LaZnIn (C2/m, #12)
functional: BEEF-vdW
cell volume V: 315.2 Å³
number of atoms in the cell: 12

ReMn3H2 (P-3m1)
functional: GGA-PBE
unit cell volume (Z = 2): 101.9 Å³
volume per atom: 8.490 Å³